Calculated properties

Calculations on RbBiCl$_{14}$ (P1, no. 1) with r2SCAN+rVV10 yield a hole DOS effective mass of 9.1 m0, a 300 K effective density of valence-band states N$_V$ of 6.8e+20 cm⁻³ and a VB1–VB2 splitting of 0.04 eV.
Calculations on NaIn$_2$MoF$_8$ (C2/m, no. 12) with r2SCAN+U yield an energy above the hull (EAH) of 24 meV atom⁻¹ and a ρ of 4.41 g/cm³.
Calculations on SrNp(PO$_4$)$_2$ (Cmce, no. 64) with r2SCAN+U yield a volume of 13.1 Å³/atom.
Calculations on CuAu3GaAl (P21/m) with r2SCAN meta-GGA yield an Au–Al nearest-neighbor distance of 2.56 angstrom, a smallest copper–copper separation d$_{min}$ of 2.56 angstrom and a Cu–Ga nearest-neighbor distance of 2.65 angstrom.
With r2SCAN+rVV10, we obtain for RbNaAgCl$_3$ (P2$_1$/m, no. 11) a formation enthalpy of -1.66 eV per atom.
Calculations on v$_{Cu}$ in MgCuP (Pnma, no. 62) (defect formation energy minimized over growth conditions) with r2SCAN with HSE06 band edges yield a midgap formation energy of 0.12 eV.
Calculations on CGe$_{11}$Si$_2$ (R3m, no. 160) with PET-OMat-S (machine-learned potential) yield an isotropic shear modulus μ (Hill approximation) of 45.33 GPa, an aggregate Young's modulus Y (VRH) of 110.5 GPa, an elastic modulus C$_{11}$ of 127.9 GPa, an elastic modulus C$_{12}$ of 38.93 GPa, an elastic modulus C$_{13}$ of 26.47 GPa and an elastic modulus C$_{33}$ of 150.8 GPa.
Calculations on quadruple perovskite PrCu3Mn4O12 with r2SCAN+U yield a mean Bader effective charge Q$_B$ of Pr of 2.22 e, a mean Bader effective charge Q$_B$ of Cu of 1.23 e, a mean Bader effective charge Q$_B$ of Mn of 1.97 e and a mean Bader effective charge Q$_B$ of O of -1.15 e.